First-principles data

Formula, Space group, Functional, Remark, Result
ScNi2InN, P4/mmm, PET-OMat-S (machine-learned potential), -, K0 134 GPa
InGeSeS glass (atomic ratio In:Ge:Se:S = 14:22:6:58), -, r2SCAN+rVV10, a learned potential made the glass, harmonic cV at 100 K 0.245 J/(g K); harmonic cV at 150 K 0.318 J/(g K); harmonic cV at 200 K 0.362 J/(g K); harmonic cV at 250 K 0.388 J/(g K); harmonic cV at 300 K 0.405 J/(g K); harmonic cV at 400 K 0.423 J/(g K)